Calculated properties

Compound  Symmetry  Case  Method  ΔM_tot [Bohr magnetons]
bazirite (barium zirconium silicate)  -  neutral silicon vacancy (VSi), Si-rich limit  r2SCAN meta-GGA  0.0
monoclinic Mn4SrO8  C2/m, No. 12  neutral oxygen vacancy (VO), 8j site at (0.23, 0.24, 0.32), O-rich conditions  r²SCAN+U  2